| crystal | space group | theory | remark | result |
|---|---|---|---|---|
| CSi4 | R3m | PET-OMat-S (machine-learned potential) | - | cell volume (hexagonal axes, Z = 6) 482.1 Å³ |
| Na4AgHgF8 | I4/mmm | r2SCAN | - | cell volume 388.9 Å³; number of atoms in the cell 28 |
| Ta2O5 | Cmmm | MACE-MPA-0 (machine-learned potential) | - | cell volume 198.8 Å³; number of formula units Z 2 |
| C16H30Si2 | P-1 | rVV10 | doubtful: two programs disagree under rVV10 | cell volume 430.9 Å³; number of atoms in the cell 48 |
| BiMgSiS4 | P4/nnc | r2SCAN | - | cell volume (28 atoms) 725.5 Å³ |
| orthorhombic LiMgN | - | r2SCAN | - | cell volume (Z = 4) 123.7 Å³ |
| CuAlSe2 | R3m | r2SCAN | - | cell volume (hexagonal axes, Z = 3) 261.8 Å³ |
| W4CrSiB2 | I4/mcm | r2SCAN | - | cell volume 386.9 Å³; number of formula units Z 4 |
| wurtz-stannite Cu2MgSiS4 | - | SCAN | - | cell volume (Z = 2) 295.8 Å³ |
| Ba2SeI2 | Ibam | MACE-MPA-0+D3(BJ) (machine-learned potential) | - | cell volume (Z = 4) 918.6 Å³ |
| Mo4As5P | Cm | HSE06 | - | cell volume 332.0 Å³; number of atoms in the cell 20; volume per atom 16.60 Å³ |
| C10H8Br2Fe | P2_1 | PET-OMat-S+D3(BJ) (machine-learned potential) | - | cell volume (42 atoms) 474.2 Å³ |
| Mo6CoAg | Pm-3 | SevenNet-l3i5 (machine-learned potential) | - | cell volume (Z = 1) 123.0 Å³ |
| vacancy-ordered double perovskite Cs2PtBr6 | Fm-3m | MACE-MPA-0 (machine-learned potential) | - | cell volume 1367 Å³; number of formula units Z 4 |
| monoclinic CuO | C2/c | revPBE | - | cell volume (Z = 4) 91.92 Å³ |
| ordered Na0.5Li1.5BeTeS | Cm | r2SCAN | - | cell volume 391.0 Å³; number of atoms in the cell 20 |